DFT results

formula	symmetry	system	theory	remark	result
Cr2VS4	C2/m	(20-1) surface, ending in S over Cr, from the bulk band edges	DFT-r2SCAN	-	valence band maximum below the vacuum level 5.29 eV
CsRb2Np3S8	R3m	-	r²SCAN+rVV10	-	E_above_hull 108 meV per atom; cohesive energy 4.60 eV per atom; density ρ 4.56 g/cm³; formation enthalpy with spin-orbit coupling -1.613 eV per atom
Ba2MgBiSb	Cmc2_1	-	r²SCAN+rVV10 and r²SCAN	-	electron polaron coupling constant α 0.783; stabilisation energy of the electron polaron 13 meV; conduction-band polaron mass 0.41 mₑ; Fröhlich α (holes) 0.813; h⁺ polaron binding energy 14 meV; polaron mass for holes 0.47 mₑ
langasite-type La3Ga5SnO14	-	Mg_Ga center, Wyckoff position 3f (0.76, 0, 0.5)	r²SCAN with HSE06 band edges	By its imaginary polar vibration the perfect crystal would distort at 0 K, and these numbers are for the undistorted form	number of unpaired electrons in the +1 charge state 0.00; number of unpaired electrons in the 0 charge state 1; number of unpaired electrons in the -1 charge state 0.00